Computed values

When ReCrO6 [P4/mmm, #123] is calculated with PET-OMAD-S (machine-learned potential), the conventional cell volume is 99.14 Å³ and the number of formula units Z is 1.